formula & space group & theory & unit cell volume (hexagonal axes) [Å³] & number of formula units Z \\
\hline
rhombohedral Ga$_{3}$Al$_{4}$P$_{6}$Sb & R3m & DFT (r2SCAN) & 904.6 & 3 \\